First-principles data

Ba5IrIn in C2/c, no. 15 / DFT-r2SCAN / dNN(Ba–Ir): 2.97 Å / dNN(Ba–In): 3.60 Å